DFT results

| crystal | symmetry | functional | result |
|---|---|---|---|
| delafossite YCuO2 | R-3m | DFT (PBEsol) | volume of the conventional unit cell (hexagonal axes) 180.8 Å³; number of atoms in the cell 12 |
| Eu₄Ir₈As₇ | #11 | DFT (r2SCAN) | volume of the conventional unit cell 723.1 Å³; number of formula units Z 2 |